DFT results

tetragonal MgSiAs₂(101)/tetragonal ZnSnP₂(101) heterointerface, fit 2 / r2SCAN+rVV10 with dielectric-dependent hybrid r2SCAN band edges (remark: not checked against measurements) / barrier height for holes going from MgSiAs₂ to ZnSnP₂ -0.22 eV / barrier height for electrons going from ZnSnP₂ to MgSiAs₂ -0.03 eV
Ba₅Zn₄Al [P4/mmm, tetragonal] / r2SCAN / real part of the relative permittivity at 633 nm -4.5 / imaginary part of the relative permittivity at 633 nm 14
Ru₂Ag₂Co [R3m, rhombohedral] / PBEsol+DMFT / largest local d moment surviving at long times in the paramagnet 0.805 μB / max. instantaneous d moment 1.646 μB / quasiparticle mass enhancement 1/Z 1.739
MnFeTi₂O₆ [P1, triclinic] / r2SCAN+U / distance between the nearest titanium and oxygen atoms 1.86 Å / distance between the nearest iron and oxygen atoms 2.02 Å / distance between the nearest manganese and oxygen atoms 2.09 Å
Y₂Cr₂C₃ [C2/m, monoclinic] / r2SCAN / K0 154 GPa
CoNiP₂ [Pmc2₁, orthorhombic] / r2SCAN / electric field gradient Vzz at Co 0.38 ×10²¹ V/m² / Co-site field-gradient asymmetry parameter 0.62 / modulus of the cobalt nuclear quadrupole coupling e²Qq/h 3.81 MHz / highest-frequency Co NQR line 0.784 MHz / electric field gradient Vzz at Ni -1.77 ×10²¹ V/m² / Ni-site field-gradient asymmetry parameter 0.65
La₃NiAl₂O₉ [P3̄m1, trigonal] / r2SCAN+U / mean Bader charge on lanthanum atoms 2.16 e / mean Bader charge on nickel atoms 1.45 e / mean Bader charge on aluminum atoms 2.59 e / mean Bader charge on oxygen atoms -1.46 e
Cs₄La₃CeS₈ [R3̄m, rhombohedral] / r2SCAN+rVV10 / electron effective mass in the ab plane 0.64 m_e / effective electron mass in the c direction 0.66 m_e
Na₃Fe(CO₃)(PO₄) [P2₁/m, monoclinic] / r2SCAN+U and HSE06 / high-frequency dielectric constant 2.48 / ionic part of the relative permittivity 4.57 / optical index n 1.57 / birefringence δ 0.053 / electronic zero-frequency reflectivity R(0) 0.050 / clamped-ion polarisability 11.9 Å³ per formula unit
CH4 [I-43m] / PBEsol+D3(BJ) / wavenumber of the lowest-lying optical phonon at the Brillouin zone centre (negative if imaginary) 153.6 cm⁻¹
RbLi₃TiS₄ [R3m, rhombohedral] / HSEsol / theoretical band-gap energy 3.93 eV
CdNpTiO6 [P-31c], 237Np Mössbauer spectrum / r2SCAN / Np isomer shift relative to NpAl₂ -60 mm/s
NaCuZrTeSe2 [Cmcm] / r2SCAN / plasma frequency 0.41 eV / vF,rms 2.08 ×10⁵ m/s / product of electrical resistivity ρ and carrier mean free path λ 714 ×10⁻¹⁶ Ω m² / plasma frequency along the direction where it is lowest 0.09 eV / plasma frequency along the direction where it is highest 0.63 eV / ρλ along the most favorable axis 311 ×10⁻¹⁶ Ω m²
amorphous Fe₅₅Co₂₀B₂₅ / r2SCAN (remark: a learned potential made the glass) / harmonic lattice specific heat CV at 500 K 0.512 J/g·K / harmonic lattice specific heat CV at 600 K 0.522 J/g·K
ZrTiAg [P4/mmm] / PBEsol / volume per atom 18.6 A^3/atom
Y₆As₅ [C2/m, monoclinic] / r2SCAN+rVV10 / K0 73 GPa